compound & symmetry & case & method & adsorption energy of CO by HSE06+D4 [eV] \\
\hline
AgCuSiS3 & Cc & (010) surface, slab: large & the study of adsorption in HSE06+D4 (starting from r²SCAN's structures) & -0.41 \\
(100) sulvanite-type copper tantalum telluride surface & - & - & the study of adsorption in HSE06+D4 (starting from r²SCAN's structures) & -1.25 \\
(11-20) Mg2TeSe surface & R3m, #160 & - & the study of adsorption in HSE06+D4 (starting from r²SCAN+rVV10's structures) & -0.53 \\
cesium hexabromouranate(V) & R-3, #148 & (11-20) facet & the study of adsorption in HSE06+D4 (starting from r²SCAN+rVV10's structures) & -0.18 \\